WZnCa2O6 [R3] | DFT-PBEsol | volume of the unit cell (hexagonal axes, Z = 3) 355.8 Å³
vacancy-ordered double perovskite K2TiCl6 [Fm-3m] | r2SCAN+rVV10 | unit cell volume (36 atoms) 908.1 Å³
Cd3Bi2 [Pn-3m] | PET-OMat-S (machine-learned potential) | unit cell volume (10 atoms) 351.9 Å³
KLiTaNbO6 [C2] | SevenNet-l3i5 (machine-learned potential) | cell volume V 288.7 Å³ | number of formula units Z 2 | volume per atom 14.43 Å³